Calculated properties

crystal & space group & method & remark & ΔE (vs. P-3m1 phase) [meV atom⁻¹] \\
\hline
Sc3C2 & R-3c & AM05 & doubtful: it includes the strain energy of another functional's geometry & 17.48 \\